crystal & symmetry & theory & remark & result \\
\hline
PaRhBa2O6 & Fm-3m, no. 225 & DFT (r2SCAN) & - & unit-cell volume (Z = 4) 594.0 Å³ \\
BiLa3Se2 & P-3m1, no. 164 & PET-OMAD-S (machine-learned potential) & - & unit-cell volume 180.1 Å³; number of formula units Z 1; volume per atom 30.01 Å³ \\
LiCrSiO4 & Imma & r2SCAN+U & - & unit-cell volume 248.1 Å³; number of atoms in the cell 28 \\
ordered Mg0.2Zn0.8Se0.8Te0.2 & Imm2, no. 44 & WC & - & unit-cell volume (20 atoms) 496.4 Å³ \\
Ge2Sb2Te5 & P3m1, no. 156 & r2SCAN+rVV10 & - & unit-cell volume (Z = 1) 270.4 Å³; volume per atom 30.04 Å³ \\
AlPdMg2 & F-43m, no. 216 & DFT (r2SCAN) & - & unit-cell volume (16 atoms) 262.9 Å³ \\
Zr4CoRu3Si4 & P-1 & DFT (PBEsol) & doubtful: it relaxed to a cell whose proportions differ from the given one's by over 8% & unit-cell volume (Z = 1) 186.3 Å³; volume per atom 15.53 Å³ \\
Ti4C2PS & P-6m2, no. 187 & DFT (PBEsol) & - & unit-cell volume (8 atoms) 97.33 Å³ \\
SrScAs & P4/nmm & DFT (r2SCAN) & - & unit-cell volume 178.6 Å³; number of atoms in the cell 6 \\
PtSrGe3 & Fmm2, no. 42 & hybrid DFT (HSE06) & - & unit-cell volume 410.7 Å³; number of formula units Z 4 \\
HfCoLa2O6 & P4/mmm, no. 123 & DFT (PBEsol) & - & unit-cell volume (10 atoms) 123.8 Å³; volume per atom 12.38 Å³ \\
PdMgF4 & I-4, no. 82 & DFT (r2SCAN) & - & unit-cell volume (Z = 2) 162.2 Å³ \\
Ni9Mg2Th & R-3m, no. 166 & DFT (r2SCAN) & - & unit-cell volume (hexagonal axes, 36 atoms) 478.4 Å³ \\
YInSe3 & Cm & PET-OMat-S+D3(BJ) (machine-learned potential) & - & unit-cell volume (Z = 2) 284.1 Å³ \\
ordered Ge0.5Sn0.5Se & C2/m, no. 12 & DFT (r2SCAN) & - & unit-cell volume 198.6 Å³; number of atoms in the cell 8; volume per atom 24.83 Å³ \\
A15 GaMo3 & Pm-3n, no. 223 & SevenNet-l3i5 (machine-learned potential) & - & unit-cell volume (Z = 2) 123.3 Å³; volume per atom 15.41 Å³ \\
NbAg3Se4 & P-43m, no. 215 & DFT (PBEsol) & - & unit-cell volume (8 atoms) 225.0 Å³; volume per atom 28.12 Å³ \\
Ti4PN3 & P63/mmc, no. 194 & DFT (r2SCAN) & - & unit-cell volume (Z = 2) 171.7 Å³ \\
FeZr6Se2 & P-62m, no. 189 & SCAN+rVV10 & - & unit-cell volume (Z = 1) 172.1 Å³ \\
BiSrBaSbO6 & Cm, no. 8 & DFT (r2SCAN) & - & unit-cell volume 305.2 Å³; number of atoms in the cell 20; volume per atom 15.26 Å³ \\
AlB5As6 & Amm2, no. 38 & GFN1-xTB (tight binding) & - & unit-cell volume (Z = 2) 418.3 Å³ \\
BeK2S2 & Ibam, no. 72 & DFT (r2SCAN) & - & unit-cell volume (20 atoms) 470.4 Å³ \\
H4B2O4 & P21/c, no. 14 & r2SCAN+D3 & - & unit-cell volume 342.0 Å³; number of formula units Z 4; volume per atom 8.550 Å³ \\
RhCaSi2P & I4mm, no. 107 & DFT (r2SCAN) & - & unit-cell volume 168.4 Å³; number of atoms in the cell 10; volume per atom 16.84 Å³ \\